We ran r2SCAN on BaSr2Al2Si2 in Immm and found that its unit cell volume (14 atoms) is 409.9 Å³.
We ran r2SCAN on LiMgIn2 in I-4m2 and found that its unit cell volume is 174.1 Å³ and its number of atoms in the cell is 8.